Simulation summary

CaAl2C2 in P-3m1 by PBEsol -> volume of the unit cell 64.12 Å³, number of atoms in the cell 5
NbBSe in R-3m by HSE06+D3(BJ) -> volume of the conventional unit cell (hexagonal axes, 18 atoms) 253.1 Å³
CaCu2P4 in I4/mmm by vdW-DF3-opt1 -> conventional cell volume (Z = 2) 248.8 Å³, volume per atom 17.77 Å³
GeSi2 in Imm2 by GFN1-xTB (tight binding) -> volume of the unit cell 272.9 Å³, number of formula units Z 4
Al4Si2SeS in I-4 by MS2 -> cell volume V 359.4 Å³, number of formula units Z 2
FeMn2Ni in P2/m by SevenNet-l3i5 (machine-learned potential) -> unit cell volume (4 atoms) 42.89 Å³
Ta7Nb2Au4C6 in P2/m by PBEsol -> unit-cell volume 518.7 Å³, number of formula units Z 2
V5Al in Cmmm by PET-MAD-S 1.6 (machine-learned potential) -> unit cell volume (12 atoms) 164.0 Å³
CoAg in R-3m by MACE-MPA-0 (machine-learned potential) -> cell volume (hexagonal axes, Z = 3) 87.85 Å³, volume per atom 14.64 Å³
LiAgNi2O4 in P2/m by PBE -> unit cell volume (Z = 1) 79.88 Å³
Ca2SnZrO6 in Fm-3m by PBE -> unit-cell volume (Z = 4) 550.4 Å³
LiSr2NI2 in P-3m1 by r²SCAN+rVV10 -> cell volume (6 atoms) 157.7 Å³
TiTaO4 in Cmmm by r²SCAN+U -> volume of the conventional unit cell 137.5 Å³, number of formula units Z 2
V5NbC2N4 in Amm2 by r2SCAN -> unit cell volume 232.0 Å³, number of formula units Z 2
Ti4Ir2Si3Ge in Cm by PET-OMat-S (machine-learned potential) -> volume of the conventional unit cell 601.1 Å³, number of atoms in the cell 40, volume per atom 15.03 Å³
rhombohedral perovskite cesium trichlorogermanate by HSE06 -> cell volume (hexagonal axes) 506.1 Å³, number of formula units Z 3